compound & symmetry & method & result \\
\hline
orthorhombic Bi$_2$BaO$_4$ & Cmcm, #63 & r2SCAN & unit cell volume 486.3 Å³; number of atoms in the cell 28 \\
orthorhombic Cs₄TaS₄I & No. 26 & r2SCAN & unit cell volume 922.2 Å³; number of formula units Z 2 \\
orthorhombic SnHfO$_4$ & Cmmm, #65 & PET-MAD-S 1.6 (machine-learned potential) & unit cell volume 147.9 Å³; number of atoms in the cell 12 \\
tetragonal Fe$_2$La$_2$O$_3$S$_2$ & I4/mmm, #139 & r2SCAN & unit cell volume (18 atoms) 292.3 Å³ \\
tetragonal InBP$_2$ & P-4m2, #115 & PBEsol & unit cell volume 70.08 Å³; number of atoms in the cell 4 \\
monoclinic AlW$_5$ & C2/m, #12 & r2SCAN & unit cell volume 188.5 Å³; number of formula units Z 2 \\
orthorhombic Ni$_2$Co$_2$Ti$_3$Si$_5$ & Pmm2, #25 & MACE-MPA-0 (machine-learned potential) & unit cell volume 169.6 Å³; number of atoms in the cell 12 \\
monoclinic Co$_{11}$CuO$_{16}$ & P2/m, #10 & r2SCAN+U & unit cell volume (Z = 1) 266.3 Å³ \\